Computed values

LiMnNb2O6 [R3] by DFT (r2SCAN) => density 5.14 g/cm³, cohesive energy 6.06 eV/atom, states at Fermi level 0.23 per eV per atom